Simulation summary

Crystal; Space group; Functional; Result
Ir1 Os1 Re6; Pmm2, orthorhombic; DFT-r2SCAN; unit cell volume (8 atoms) 115.9 Å³
Li1 Nb1 O6 W1; R3, rhombohedral; DFT-r2SCAN; "unit cell volume (hexagonal axes) 316.2 Å³; number of formula units Z 3"
Cl3 Fr1 In2; I4/mmm, tetragonal; r2SCAN+SOC; "unit cell volume (12 atoms) 453.4 Å³; volume per atom 37.79 Å³"
gallium monoxide; P21/m, monoclinic; DFT-r2SCAN; unit cell volume (16 atoms) 194.2 Å³
Al1 Ta1; P213, cubic; DFT (LDA); unit cell volume (Z = 4) 132.0 Å³
chromium(II) fluoride; P42/mmc, tetragonal; r2SCAN+U; unit cell volume (12 atoms) 615.8 Å³
CsNbWO6; Imma; DFT-PBEsol; unit cell volume (Z = 4) 562.3 Å³
In1 Ni1 Sc1 Zn1; F-43m, cubic; MACE-MPA-0 (machine-learned potential); "unit cell volume 266.5 Å³; number of formula units Z 4"
kesterite CZTS; -; DFT-HSE06; "unit cell volume 323.4 Å³; number of formula units Z 2"
Ce1 Fe1 Si2; Cmcm, orthorhombic; DFT-PBE; unit cell volume (Z = 4) 270.4 Å³
S7 Y2 Zr2; C2/m, monoclinic; DFT-r2SCAN; "unit cell volume 628.3 Å³; number of formula units Z 2"
C4H4S2; P21; r2SCAN+D3(BJ)-ATM; "unit cell volume 283.6 Å³; number of formula units Z 2"
Sc3ZrAu2; P4/mmm; DFT-r2SCAN; "unit cell volume 125.1 Å³; number of formula units Z 1"
Ir1 V9; C2/m, monoclinic; r2SCAN+rVV10; unit cell volume (20 atoms) 262.5 Å³
Ag2 Mg1 P2 S6; C2/c, monoclinic; r2SCAN+rVV10; unit cell volume (Z = 4) 913.0 Å³
Co3Ni3Pt2; R3m; BEEF-vdW; "unit cell volume (hexagonal axes) 302.8 Å³; number of formula units Z 3; volume per atom 12.62 Å³"
BaAg2Pb2; I4/mmm; optB86b-vdW; "unit cell volume 286.5 Å³; number of formula units Z 2; volume per atom 28.65 Å³"
As1 I1 Zn2; R3m, rhombohedral; DFT (LDA); "unit cell volume (hexagonal axes) 309.5 Å³; number of formula units Z 3; volume per atom 25.79 Å³"
Mo1 O6 Sc3; R-3, rhombohedral; DFT-r2SCAN; unit cell volume (hexagonal axes, Z = 6) 718.8 Å³
As3 K1 Mg4; P4/mmm, tetragonal; DFT-PBEsol; "unit cell volume 200.7 Å³; number of atoms in the cell 8"
ordered Cd0.4Mg0.4Zn0.2Se; R3m, rhombohedral; DFT-r2SCAN; unit cell volume (hexagonal axes, 30 atoms) 797.1 Å³
Mo1 N4 Ti3; Cmmm, orthorhombic; DFT-r2SCAN; "unit cell volume 153.8 Å³; number of formula units Z 2; volume per atom 9.610 Å³"
Pb1 S3 Sn1 Zn1; I4mm, tetragonal; r2SCAN+SOC; "unit cell volume 285.9 Å³; number of formula units Z 2"
luzonite AlGa3As4; P-43m, cubic; r2SCAN+D3(BJ); "unit cell volume 180.8 Å³; number of formula units Z 1"
Au1 Co11 Ga24; I4/mmm, tetragonal; DFT-r2SCAN; "unit cell volume 1081 Å³; number of formula units Z 2; volume per atom 15.02 Å³"
Ba2H2BrI; P4mm; DFT-r2SCAN; "unit cell volume (6 atoms) 166.4 Å³; volume per atom 27.74 Å³"
F2 O3 Sr2 Ti1; P4/nmm, tetragonal; DFT-HSE06; "unit cell volume 225.5 Å³; number of formula units Z 2"
Li1 Se4 Ti1 V1; Cm, monoclinic; DFT-PBEsol; "unit cell volume 268.7 Å³; number of atoms in the cell 14"
Al3 Fe2 Si1; Fd-3m, cubic; DFT-r2SCAN; "unit cell volume (96 atoms) 1235 Å³; volume per atom 12.86 Å³"
FeB-type lanthanum monosilicide; -; SevenNet-l3i5 (machine-learned potential); "unit cell volume (8 atoms) 205.2 Å³; volume per atom 25.65 Å³"
double perovskite La2CoIrO6; -; PBE+U; "unit cell volume 257.4 Å³; number of atoms in the cell 20"
ordered CoAlSi0.5Ge0.5; Imma, orthorhombic; DFT-HSE06; unit cell volume (24 atoms) 328.5 Å³